DFT-r2SCAN run on BN [F-43m], diffusion of interstitial tungsten, zinc-blende, +2 charge state finished: 3D migration barrier = 2.13 eV
DFT-HSE06 run on SiC [P6_3mc], diffusion of interstitial hydrogen, 4H, +1 charge state finished: barrier to migration along the (0 0 1) plane = 0.56 eV
DFT-HSE06 run on GaSb, diffusion of interstitial oxygen, neutral finished: 3D migration barrier = 1.45 eV
DFT-r2SCAN run on ZnS, O migration by the interstitial mechanism, zinc-blende, charge 0 (remark: this method missed its lab check) finished: 3D migration barrier = 1.45 eV